First-principles data

Ga2C in P6_3/mmc, #194 by hybrid DFT (HSE06) -> lowest optical-branch frequency at the BZ center (negative for an imaginary mode) 69.49 cm⁻¹
CsSn4O8 in I4/m by DFT (r2SCAN) -> ε1 at 633 nm 1.6, imaginary part of the relative permittivity at 633 nm 0.24
NaAuH3 in P-1, #2 by r²SCAN+rVV10 -> hull distance 38 meV atom⁻¹, cohesive energy Ec 2.52 eV/atom, calculated density 5.65 g/cm^3, DFT+SOC formation energy -0.127 eV/atom
Ti3Rh2Ag in P4/mmm, #123 by MACE-MPA-0 (machine-learned potential) -> C44 62.97 GPa, νH 0.386, longitudinal acoustic velocity (polycrystalline average) 5.001 km/s, vt (polycrystal) 2.155 km/s, Debye characteristic temperature from elastic data 289.1 K
Cu2ZnGeTe4 in I-4, #82, Sn substituting for Cu (site 1 of 2), 1 of 10 replaced by hybrid DFT (HSE06) (remark: doubtful: it includes the strain energy of another functional's geometry) -> substitutional energy 2.07 eV
Li2TlLaBr6 in R3 by r²SCAN+rVV10 -> hull distance 69 meV atom⁻¹, cohesive energy Ec 3.62 eV/atom, calculated density 4.74 g/cm^3, DFT+SOC formation energy -1.728 eV/atom
In3Se4 in I-42m, #121 by r²SCAN+rVV10 -> magnetic moment 0.00 μB/atom
CaAg2(SeO3)2 in C2/m, #12 by DFT (r2SCAN) -> mean Bader basin volume V_Bader of Ag 17.8 Å³, mean Bader basin volume V_Bader of Ca 12.1 Å³, mean Bader basin volume V_Bader of Se 14.0 Å³, mean Bader basin volume V_Bader of O 13.8 Å³
SrPd2As2 in P4/mmm by DFT (r2SCAN) -> unscreened plasma energy of the conduction electrons 4.48 eV, lowest of the three principal unscreened plasma energies 4.15 eV, lowest bulk plasmon energy 13.44 eV, percentage of solar radiation absorbed by an opaque slab 46 %, fraction of daylight transmitted by a 10-nm-thick film 34 %, energy width ΔE of the hyperbolic window 0.00 eV
Ba3Ti3O6(BO3)2 in P-62m, #189, (10-10) surface by DFT (r2SCAN) -> surface formation energy 1.00 J/m^2
CrP2O7 in P2_1, #4 by r²SCAN+U -> hull distance 24 meV atom⁻¹, calculated density 3.04 g/cm^3
K2PbSi4O10 in P-1, #2 by DFT (r2SCAN) -> K 3p PDOS per atom integrated over occupied states 6.0, barycentre of the filled part of the K 3p band referenced to the valence band edge Ev -11.84 eV, Pb 6s PDOS per atom integrated over occupied states 1.8, barycentre of the filled part of the Pb 6s band referenced to the valence band edge Ev -5.12 eV, Pb 6p PDOS per atom integrated over occupied states 1.0, barycentre of the filled part of the Pb 6p band referenced to the valence band edge Ev -2.93 eV
MgLa2GeO6 in R-3, -1% biaxial strain in the (0001) plane by DFT-PBEsol -> conduction-band effective mass 1.70 m_e
V3Mo3Si2 in R32, #155, +1.8% shear deformation between [1-100] and [0001] by hybrid DFT (HSE06) -> DOS within ~0.2 eV of EF 0.281 states/eV per atom, strain energy per atom 2.099 meV atom⁻¹, σ_shear 2.754 GPa
PrLuSe3 in Cmcm, #63 by r²SCAN and r²SCAN+rVV10 -> highest infrared-active longitudinal optical mode frequency 235 cm⁻¹
Mg2MnO4 in P4122 by hybrid DFT (HSE06) -> ε∞ 4.03, index of refraction 2.01, double refraction 0.019, sub-bandgap reflectance 0.112, clamped-ion polarisability 8.60 Å³ per formula unit
Sr2GeO4 in Fddd, #70, O vacancy, Δμ at the growth limit of lowest defect ΔHf by r²SCAN with HSE06 band edges (remark: further charges may be stable) -> midgap formation energy 0.82 eV
BaNiO2 in Cmcm, C on O's site, in the growth that favours it most by r²SCAN with HSE06 band edges (remark: further charges may be stable) -> midgap formation energy 4.46 eV
Ba2CuTeO6 in I4/mmm, #139 by hybrid DFT (HSE06) -> calculated band gap 2.97 eV
BaLa2Se4 in Pnma, #62 by r²SCAN+rVV10 -> DOS effective mass md* of the conduction band 0.64 m_e, CB effective density of states at room temperature 1.3e+19 cm^-3, energy of the next conduction band above the lowest one 0.23 eV, hole mass 1.2 m_e, valence band DOS mass 1.3 m_e, NV (300 K) 3.8e+19 cm^-3
CoFeF4 in P21/c by r²SCAN+U -> Co RMS displacement per axis at 0 K 0.041 Å, Fe RMS displacement per axis at 0 K 0.043 Å, F RMS displacement per axis at 0 K 0.064 Å
Cu3PSe2S2 in Pmn2_1, #31, S vacancy, Δμ at the growth limit of lowest defect ΔHf by r²SCAN with HSE06 band edges -> formation energy in the 0 charge state with the Fermi level at the valence band maximum 1.27 eV
TaNb6W in Amm2, #38 by DFT (r2SCAN) -> unscreened plasma energy of the conduction electrons 7.36 eV, lowest of the three principal unscreened plasma energies 6.87 eV, lowest bulk plasmon energy 13.71 eV, plasmonic quality factor −ε1/ε2 at 633 nm 0.08, percentage of solar radiation absorbed by an opaque slab 31 %, fraction of daylight transmitted by a 10-nm-thick film 22 %
La3Au4Ga2 in C2/m, #12 by DFT (r2SCAN) -> calculated band gap 0.00 eV
Y2Cu2O2TeS in P4mm, #99 by r²SCAN shifted to the HSE06 gap -> refractive index in the long-wavelength limit 2.67, ε∞ 7.14, RI at 589 nm 2.91, long-wavelength birefringence 0.083, refractive-index anisotropy at 589 nm 0.156, direct absorption onset at α = 1 μm⁻¹ 2.25 eV
fibrous red P, negative charge carriers (e⁻) by r²SCAN with spin–orbit coupling -> 600 K Seebeck coefficient when doped to 1e+18 carriers per cubic centimeter -695 μV K⁻¹, 600 K Seebeck coefficient when doped to 1e+19 carriers per cubic centimeter -497 μV K⁻¹, 600 K Seebeck coefficient when doped to 1e+20 carriers per cubic centimeter -300 μV K⁻¹, 600 K Seebeck coefficient when doped to 1e+21 carriers per cubic centimeter -110 μV K⁻¹
Ba2Bi2O7 in Imma, at 300 K by DFT (r2SCAN) -> Λ_median of heat-carrying phonons 38 nm, median group velocity vg of the heat carriers 2.4 km/s, median relaxation time of heat-carrying phonons 13 ps
PdCu5Ge2 in Pbam by DFT (r2SCAN) -> Pd 4d PDOS at EF (states/eV/Pd atom) 0.26, Cu 3d PDOS at EF (states/eV/Cu atom) 0.12, Ge 4s PDOS at EF (states/eV/Ge atom) 0.082, Ge 4p PDOS at EF (states/eV/Ge atom) 0.52
BaPdAs in P6_3/mmc, #194 by r²SCAN+rVV10 -> Ba 5d PDOS at EF (states/eV/Ba atom) 0.25, Pd 4d PDOS at EF (states/eV/Pd atom) 0.52, As 4s PDOS at EF (states/eV/As atom) 0.020, As 4p PDOS at EF (states/eV/As atom) 0.94
WCoB in Pnma, #62 by anisotropic Eliashberg theory in r²SCAN -> Tc (anisotropic Eliashberg, r2SCAN) 0.0 K
BiSb2GaSe6, two-dimensional structure by DFT (LDA) -> calculated largest energy gap near the Fermi level 0.464 eV, calculated energy separation between the highest filled and lowest empty states 0.464 eV
WInOCl4 in C2/m by DFT (LDA) -> atomic volume 20.2 Å^3/atom